According to HSE06, a complex of a S-for-O substitution and a Ta-for-Hf substitution in baddeleyite-type HfO2 (remark: some electrons of S_O–Ta_Hf(-2) may be the host's own; a level of S_O–Ta_Hf may be missing) has a binding energy of the complex (energy cost of separating the pair) for Fermi level at the conduction band minimum of 0.63 eV.